* GdSbTe$_{3}$ in R3m: HSE06 computed energy gap 1.20 eV
* Pt6FeCo5 in Immm: MACE-MPA-0 (machine-learned potential) average volume per atom 14.0 Å3/atom
* manganese aluminum silicide Mn$_{5}$Al$_{2}$Si$_{3}$ in Cmmm: r²SCAN computed energy gap 0.00 eV
* Ni9Ge in P4/mmm: r²SCAN density 9.30 g/cc, signed distance to the hull of all other phases (positive above) 9 meV/atom, cohesive energy of the solid 4.66 eV atom⁻¹, N(E$_{F}$) 0.96 per eV per atom
* La-Mg-In compound LaMg$_{2}$In$_{2}$ in I4/mmm: r²SCAN elastic constant C$_{11}$ 86.4 GPa, elastic constant C$_{12}$ 34.6 GPa, elastic constant C$_{13}$ 31.4 GPa, elastic constant C$_{33}$ 95.2 GPa, elastic constant C$_{44}$ 41.3 GPa, elastic constant C$_{66}$ 37.2 GPa
* hafnium tantalum silicide Hf$_{3}$Ta$_{3}$Si$_{4}$ in Amm2: PET-OMat-S (machine-learned potential) shear modulus (VRH average) 110.8 GPa, VRH-averaged elastic modulus E 274.7 GPa, VRH Poisson's ratio 0.240, longitudinal sound speed in the polycrystalline material 5.256 km s⁻¹, aggregate shear-wave velocity V$_{S}$ 3.076 km s⁻¹, elastic-constant Debye temperature T$_{D}$ 395.8 K
* Cd3ZnSTe3 in R3m, +3% biaxial strain in the (11-20) plane: HSE06 softest optical mode frequency at q = 0 (negative if unstable) 28.11 cm-1
* B$_{2}$S$_{6}$SnTi in R-3, (0001) biaxial strain, ε = -0.5%: PBEsol softest optical mode frequency at q = 0 (negative if unstable) 33.29 cm-1
* chromium tungsten oxide CrWO$_{4}$ in C2/m: r²SCAN density 7.95 g/cc, signed distance to the hull of all other phases (positive above) -23 meV/atom, cohesive energy of the solid 6.15 eV atom⁻¹
* Co$_{2}$MnSi (110)/ZnCN$_{2}$ (110) junction: r2SCAN+rVV10 (remark: this method failed a lab check: work of separation) work of separation 1.02 J m⁻²
* Os (0001) deposited on brookite-type TiO$_{2}$ (001): r2SCAN+rVV10 with HSE06 band edges Schottky barrier to the conduction band 0.82 eV
* GeIr$_{8}$Si$_{3}$ in Pm: HSE06 computed energy gap 0.00 eV